Within DFT (r2SCAN), PbSr₃S₄ (space group Pm-3m, cubic) is found to have a hole mass (harmonic mean over directions) of 0.181 m_e and an energy of mixing from PbS and SrS in the Fm-3m structure of -9.433 meV/atom.
Ca₆SeSTe₄ (space group C2/m, monoclinic) was studied in optB88-vdW, where its hole mass (harmonic mean over directions) equals 0.363 m_e.